r²SCAN run on O6PtSr2Zn (P2_1/c, #14) finished: worst-axis resistivity scaling figure of merit ρ_0 × λ = 54.5 ×10⁻¹⁶ Ω m², degree of transport spin polarisation = -100 %
HSE run on orthorhombic N4Zr3, Pr atom occupying a Zr lattice site, 4c site (0.23, 0.25, 0.85) (remark: 4f levels left out) finished: acceptor level (0/−1) above E_v = 0.00 eV, acceptor level (0/−1) below E_c = 1.98 eV
r2SCAN+U run on LaNiTeO6 (C2) finished: calculated band gap = 0.9 eV
r²SCAN run on Co8Fe4Ga3Si (R-3m, #166) finished: cell volume per atom = 11 Å³/atom
r²SCAN run on F8K3Pa (I4/mmm, #139) finished: energy above the ground-state hull = 0.0 meV/atom, cohesive energy of the solid = 5.00 eV/atom, mass density = 4.03 g/cm3, E_form (SOC) = -3.675 eV/atom
r²SCAN run on CsNa2Li4B7O14 (P-1) finished: elastic tensor component C11 = 132 GPa, elastic tensor component C12 = 30.8 GPa, elastic tensor component C13 = 43.1 GPa, elastic tensor component C22 = 75.6 GPa, elastic tensor component C23 = 42.9 GPa, elastic tensor component C33 = 101 GPa
HSE run on AlGa7O12 (P-1, #2), (110)-oriented surface, terminated by Ga3AlO8 over 4 Ga, from the bulk band edges finished: E_vac − E_CBM = 3.6 eV
r²SCAN run on ZrZn (Pm-3m) finished: G = 53.1 GPa, Young's modulus E = 138 GPa, Poisson's coefficient ν = 0.30, mass density = 7.09 g/cm3, B = 115 GPa, universal elastic anisotropy index = 1.2
PET-MAD-S 1.6 (machine-learned potential) run on AlB2-type B2Ta, -1.2% biaxial strain parallel to (10-10) finished: lowest optical-branch frequency at the BZ center (negative for an imaginary mode) = 418.4 1/cm
r2SCAN+rVV10 run on Sr2Ca3As4 (P21/c), at 600 K finished: median heat-carrier MFP = 9.7 nm, median v_g of heat-carrying phonons = 2.4 km/s, κ-weighted median phonon relaxation time = 3.8 ps
r2SCAN+rVV10 run on KPaPdSe3 (Cmcm, #63) finished: energy above the ground-state hull = 0.0 meV/atom, cohesive energy of the solid = 4.80 eV/atom, mass density = 6.65 g/cm3, E_form (SOC) = -1.414 eV/atom
r2SCAN+SOC run on ClCrKO3 (P2_1/c, #14), conduction-band electrons (remark: The electrons are so heavy that they may hop rather than move in bands, which the calculation assumes) finished: S at carrier concentration 1e+18 cm⁻³ and T = 600 K = -827 μV/K, S at carrier concentration 1e+19 cm⁻³ and T = 600 K = -629 μV/K, S at carrier concentration 1e+20 cm⁻³ and T = 600 K = -431 μV/K, S at carrier concentration 1e+21 cm⁻³ and T = 600 K = -235 μV/K
r2SCAN+rVV10 run on Ca2HgSb (Amm2) finished: L* value = 73, redness (a*) = -6, b* (CIELAB color) = 4, metric chroma C*_ab = 7
r²SCAN run on HfO12P3Ta (R3c, #161) finished: static dielectric constant ε_0 = 9
r²SCAN run on CrNa2S6Ti2 (C2/m, #12) finished: magnetic moment at the Cr site = 2.73 μB, magnetic moment at the Ti site = 0.43 μB
r²SCAN run on ThMn2Si2 (I4/mmm) finished: largest atom-resolved magnetic moment = 3.36 μB, μ_0M_s = 0.00 T, modulus of the electron spin polarization P(E_F) = 0.00 %, energy gain of the FM state over the most stable alternative spin configuration = -107 meV per magnetic atom; vs observed: ordered moment 1.75 μB (tetragonal, for Mn)